Crystal  Space group  System  Functional  Remark  Result
amorphous ZnSnO3  -  Mg on Zn's site  HSE06  this method missed its lab check; a learned potential made the glass; only 3 of 6 sites gave a value  standard deviation over sites of the vertical level above valence band (charge +1 to 0) 0.11 eV
monoclinic potassium calcium niobium oxide (KCa₂Nb₃O₁₀)  #11  -  r2SCAN + SOC  -  valence spin splitting 0.00 meV; valence spin splitting coefficient α 0.00 eV Å; conduction spin splitting 0.00 meV; conduction spin splitting coefficient α 0.00 eV Å
Cr2AlSi3  P4mm  -  r2SCAN  -  mean Bader charge (Cr) -0.01 e; mean Bader charge (Al) 1.68 e; mean Bader charge (Si) -0.56 e
tetragonal strontium manganese rhodium arsenide (Sr₂MnRh₄As₃)  #115  -  r2SCAN  -  field gradient Vzz (Sr) 1.10 ×10²¹ V/m²; field gradient's asymmetry (Sr) 0.16; quadrupole coupling size (Sr) 8.11 MHz; highest NQR line (Sr) 1.35 MHz; field gradient Vzz (Mn) 2.08 ×10²¹ V/m²; field gradient's asymmetry (Mn) 0.00
tetragonal lanthanum copper aluminum germanide (La₂Cu₄AlGe₃)  #115  -  r2SCAN  -  states at the Fermi level 0.37 per eV per atom
tetragonal manganese platinum antimonide (Mn₃Pt₁₂Sb)  #123  -  r2SCAN  -  sizes of spin moments (with spin-orbit coupling, Mn) 4.08 μB
hexagonal PSi₂Ti₆  #189  -  LDA  -  density of states within about 0.2 eV of the Fermi level 0.413 states/eV per atom
monoclinic palladium bismuth phosphide (Pd₈BiP₂)  #12  -  r2SCAN  -  states at the Fermi level per eV per atom of its element (Pd 4d) 0.27; states at the Fermi level per eV per atom of its element (Bi 6s) 0.079; states at the Fermi level per eV per atom of its element (Bi 6p) 0.53; states at the Fermi level per eV per atom of its element (P 3p) 0.38
tetragonal C₅CuFeN₆O  #107  -  r2SCAN  -  energy above hull 553 meV/atom; cohesive energy 5.25 eV/atom; density 1.69 g/cm³
Nb2Sn3Se10  C2/m  on the lattice of Nb2Sn3S10  rVV10  -  density of states within about 0.4 eV of the Fermi level 0.341 states/eV per atom
monoclinic gadolinium vanadium oxide (GdV₂O₄)  #5  -  r2SCAN+U shifted to the HSE06 gap  -  refractive index at long wavelengths 2.61; electronic permittivity 6.83; birefringence at long wavelengths 0.729; birefringence at 589 nm 1.793; onset of direct absorption at 1 per μm 1.49 eV; theoretical onset above band gap 0.00 eV
non-crystalline SiMgON (24.3 at.% Si, 18.3 at.% Mg, 38.5 at.% O and 18.9 at.% N)  -  -  a learned potential  -  density 2.761 g/cm³; number density 82.823 atoms/nm³; mean coordination of the cations 4.337